PET-OMAD-S (machine-learned potential) predicts that monoclinic Au3Pd5Pt4 [Cm, monoclinic] has a volume of the unit cell of 365.9 Å³, a number of atoms in the cell of 24 and a volume per atom of 15.25 Å³.
HSE06 hybrid DFT predicts that triclinic Cu3Ni3Ru3Nb2Ta [P-1, triclinic] has a cell volume V (Z = 1) of 157.7 Å³.
PBE+D3 gives CoP [Pnma] a unit cell volume (8 atoms) of 88.56 Å³.
r2SCAN meta-GGA gives orthorhombic CdSiAsP [I2_12_12_1, orthorhombic] a unit-cell volume of 360.0 Å³ and a number of atoms in the cell of 16.
PET-OMAD-S (machine-learned potential) gives tetragonal GaNb [I4_1/amd, tetragonal] a unit cell volume of 260.3 Å³ and a number of atoms in the cell of 16.
GAM predicts that full-Heusler GaCo2Ti has a unit cell volume (Z = 4) of 198.9 Å³ and a volume per atom of 12.43 Å³.
r2SCAN meta-GGA gives tetragonal ZnBeSe2 [P-4m2, tetragonal] a unit cell volume of 79.47 Å³, a number of atoms in the cell of 4 and a volume per atom of 19.87 Å³.
r2SCAN meta-GGA gives orthorhombic BiAgW2Nb4 [Cmcm, orthorhombic] a unit-cell volume (Z = 4) of 625.6 Å³ and a volume per atom of 19.55 Å³.
DFT (PBEsol) gives TaMo2 [Fmmm] a unit cell volume of 191.9 Å³ and a number of atoms in the cell of 12.
BLYP predicts that tetragonal U3Si has a unit-cell volume (Z = 4) of 334.2 Å³.
r²SCAN+rVV10 predicts that triclinic C20H10BF2N3S4 [P-1, triclinic] has a unit-cell volume of 929.6 Å³ and a number of formula units Z of 2.
DFT-LDA gives tetragonal Pb2BeMgAs4 [I-4, tetragonal] a unit cell volume (Z = 2) of 400.3 Å³.
r²SCAN+rVV10 gives tetragonal GaZn2CuTe4 [I-4, tetragonal] a volume of the unit cell of 439.8 Å³ and a number of formula units Z of 2.
revPBE predicts that cubic Sr3Ba [Fm-3m, cubic] has a unit-cell volume of 872.5 Å³ and a number of formula units Z of 4.
TPSS gives hexagonal Ga2La [P6/mmm, hexagonal] a cell volume (3 atoms) of 70.54 Å³.
MACE-MPA-0 (machine-learned potential) gives orthorhombic FeB4 [Pnnm, orthorhombic] a unit cell volume of 70.39 Å³, a number of formula units Z of 2 and a volume per atom of 7.039 Å³.
SevenNet-l3i5 (machine-learned potential) predicts that rhombohedral B2NP [R3m, rhombohedral] has a cell volume V (hexagonal axes) of 199.3 Å³, a number of atoms in the cell of 24 and a volume per atom of 8.305 Å³.
DFT (PBEsol) gives Cs2HgCdF6 [Fm-3m] a volume of the conventional unit cell (40 atoms) of 736.8 Å³ and a volume per atom of 18.42 Å³.
r2SCAN meta-GGA predicts that cubic CoSc [Pm-3m, cubic] has a unit-cell volume (2 atoms) of 30.88 Å³.
DFT (PBEsol) gives orthorhombic Cd3S2Te [Imm2, orthorhombic] a volume of the unit cell of 330.3 Å³ and a number of atoms in the cell of 12.
r2SCAN meta-GGA predicts that tetragonal CdSrO2 [P4/mmm, tetragonal] has a cell volume of 60.76 Å³ and a number of formula units Z of 1.
DFT (PBE) gives AgCuAl4 [P4/mmm] a unit cell volume (6 atoms) of 107.9 Å³ and a volume per atom of 17.99 Å³.
PET-OMAD-S+D3(BJ) (machine-learned potential) gives orthorhombic S [Pnnm, orthorhombic] a conventional cell volume (24 atoms) of 536.4 Å³.
r²SCAN+rVV10 predicts that monoclinic Ba4C2N5 [C2/m, monoclinic] has a unit cell volume (Z = 2) of 537.7 Å³ and a volume per atom of 24.44 Å³.
DFT (PBEsol) predicts that cotunnite-type CaF2 has a unit-cell volume of 146.3 Å³ and a number of atoms in the cell of 12.
DFT-LDA predicts that ScTaC2 [R-3m] has a unit-cell volume (hexagonal axes, 12 atoms) of 135.1 Å³.
PET-OMat-S (machine-learned potential) gives tetragonal NbTaZnO6 [P4_2nm, tetragonal] a conventional cell volume (Z = 2) of 215.1 Å³.
HSE06 hybrid DFT predicts that SrMgBiH [P4/nmm] has a unit-cell volume (Z = 2) of 193.0 Å³.
MACE-MPA-0 (machine-learned potential) gives rhombohedral Al7GaAg4 [R3m, rhombohedral] a unit cell volume (hexagonal axes) of 691.5 Å³ and a number of formula units Z of 3.
DFT-LDA predicts that RuIrGa2 [Fm-3m] has a cell volume V (16 atoms) of 210.9 Å³.
SevenNet-l3i5 (machine-learned potential) gives monoclinic Sn2GeSi3N8 [Pm, monoclinic] a unit cell volume of 182.4 Å³, a number of atoms in the cell of 14 and a volume per atom of 13.03 Å³.
r²SCAN+D3(BJ)-ATM gives BaO4 [C2/c] a unit cell volume of 277.8 Å³ and a number of atoms in the cell of 20.